TeSe2 (C2), +0.8% uniaxial strain along [010]
functional: HSE06+D3
lowest optical phonon at the zone centre (negative if imaginary): 94.30 cm⁻¹

Al1 Co3 Ga2 (P4/mmm, tetragonal)
functional: HSE06
lowest optical phonon at the zone centre (negative if imaginary): 137.7 cm⁻¹

Ag3 Au2 Sc2 Zn1 (P-4m2, tetragonal)
functional: PBEsol
lowest optical phonon at the zone centre (negative if imaginary): 67.28 cm⁻¹

Ag2 Ba2 Br2 Se1 Te1 (P4mm, tetragonal)
functional: PET-MAD-S 1.6+D3(BJ) (machine-learned potential)
lowest optical phonon at the zone centre (negative if imaginary): 20.97 cm⁻¹

Nb1 Se8 Sn2 Ti1 (C2/m, monoclinic)
functional: PET-OMat-S (machine-learned potential)
lowest optical phonon at the zone centre (negative if imaginary): -118.7 cm⁻¹

In3Ga2B2As7 (R3m)
functional: PBEsol
lowest optical phonon at the zone centre (negative if imaginary): 29.53 cm⁻¹

K2 O5 S2 (P2_1/m, monoclinic), -2.25% (001) biaxial strain, out-of-plane dimension fixed
functional: HSE06
lowest optical phonon at the zone centre (negative if imaginary): 55.44 cm⁻¹

SrGeS2 (Pm)
functional: PBEsol
lowest optical phonon at the zone centre (negative if imaginary): 89.14 cm⁻¹

Mg3 Ru1 Sc4 (P4/mmm, tetragonal)
functional: SevenNet-0 (machine-learned potential)
remark: doubtful: it relaxed to a cell whose proportions differ from the given one's by over 8%
lowest optical phonon at the zone centre (negative if imaginary): 58.22 cm⁻¹

Cd3 Hg1 O4 (Pmmm, orthorhombic), +3% strain along the [010] axis, no transverse cell relaxation
functional: PBEsol
lowest optical phonon at the zone centre (negative if imaginary): 70.20 cm⁻¹

elemental chlorine (Cmce, orthorhombic), under 3 GPa
functional: LDA
lowest optical phonon at the zone centre (negative if imaginary): 41.78 cm⁻¹

As1 Sc5 Te5 (C2/m, monoclinic)
functional: PBEsol
lowest optical phonon at the zone centre (negative if imaginary): 57.39 cm⁻¹

F6 V1 Zn1 (P312, trigonal), in the ZnNbF6 lattice
functional: r2SCAN
lowest optical phonon at the zone centre (negative if imaginary): -967.9 cm⁻¹

Cd1 Rh1 Ru1 Sn1 (F-43m, cubic), in the RuRhZnSn lattice
functional: PET-OMat-S (machine-learned potential)
lowest optical phonon at the zone centre (negative if imaginary): 185.2 cm⁻¹

Al3 As1 B1 P3 (Pmm2, orthorhombic), biaxial ε_∥ = +1%, (001) plane
functional: PBEsol
lowest optical phonon at the zone centre (negative if imaginary): 89.04 cm⁻¹
mean lattice thermal conductivity at 300 K: 28.24 W/(m K)
mean lattice thermal conductivity at 300 K with a single isotope of each element: 28.33 W/(m K)

AgCd2InS4 (I-42m), -4.5% biaxial strain in the (001) plane, other dimensions held
functional: HSE06
lowest optical phonon at the zone centre (negative if imaginary): 28.46 cm⁻¹

As4 V1 (C2/c, monoclinic)
functional: r2SCAN
lowest optical phonon at the zone centre (negative if imaginary): 94.46 cm⁻¹

Nb3Se (Pm-3n)
functional: r2SCAN
lowest optical phonon at the zone centre (negative if imaginary): 104.5 cm⁻¹

Cs3 F1 O4 (I4/mmm, tetragonal)
functional: SevenNet-l3i5 (machine-learned potential)
lowest optical phonon at the zone centre (negative if imaginary): 28.49 cm⁻¹

Co5 Ni1 (P4/mmm, tetragonal)
functional: MEAM (force field)
lowest optical phonon at the zone centre (negative if imaginary): 103.5 cm⁻¹

As2 Ba4 Br1 H1 (R-3m, rhombohedral), biaxial ε_∥ = +1.5%, (0001) plane
functional: r2SCAN
lowest optical phonon at the zone centre (negative if imaginary): 33.59 cm⁻¹
mean electronic relative permittivity: 5.840
long-wavelength refractive index (mean over directions): 2.417

Cd1 Nb1 Ni6 (P4/mmm, tetragonal)
functional: PBEsol
lowest optical phonon at the zone centre (negative if imaginary): 117.6 cm⁻¹

As5 Ga1 In4 (Imm2, orthorhombic), uniaxial strain ∥ [100]: -2%
functional: PBEsol
lowest optical phonon at the zone centre (negative if imaginary): 43.31 cm⁻¹

Al3PAsSb (C222), -2% uniaxial strain along [010]
functional: r2SCAN
lowest optical phonon at the zone centre (negative if imaginary): 80.85 cm⁻¹
mean lattice thermal conductivity at 300 K: 30.68 W/(m K)
mean lattice thermal conductivity at 300 K with a single isotope of each element: 31.19 W/(m K)

S1 Sb2 Se1 Te1 (P2_1/m, monoclinic), +3% (010) biaxial strain, out-of-plane dimension fixed
functional: rVV10
lowest optical phonon at the zone centre (negative if imaginary): 28.29 cm⁻¹

Ca1 Ga2 Li2 Sc1 (P-3m1, trigonal), biaxial ε_∥ = +3%, (0001) plane
functional: HSE06
lowest optical phonon at the zone centre (negative if imaginary): 69.90 cm⁻¹

C1 N2 Nb3 Ru1 (Imm2, orthorhombic)
functional: PBEsol
lowest optical phonon at the zone centre (negative if imaginary): 44.07 cm⁻¹

Al1 As2 In5 P4 (P3m1, trigonal), biaxial ε_∥ = +2.4%, (0001) plane
functional: GFN1-xTB (tight binding)
lowest optical phonon at the zone centre (negative if imaginary): 24.59 cm⁻¹

B1 Nb2 (R-3m, rhombohedral)
functional: PBEsol
lowest optical phonon at the zone centre (negative if imaginary): -113.4 cm⁻¹

HP-clinoenstatite magnesium metasilicate, biaxial ε_∥ = -2.25%, (001) plane
functional: PBEsol
lowest optical phonon at the zone centre (negative if imaginary): 160.0 cm⁻¹

Ca2 Cu1 Hg1 P2 (P-6m2, hexagonal)
functional: vdW-DF2
remark: doubtful: it relaxed to a cell whose proportions differ from the given one's by over 8%
lowest optical phonon at the zone centre (negative if imaginary): -43.22 cm⁻¹

dihafnium sulfide (P6_3/mmc, hexagonal), +1.5% (0001) biaxial strain, out-of-plane dimension fixed
functional: r2SCAN
lowest optical phonon at the zone centre (negative if imaginary): 76.99 cm⁻¹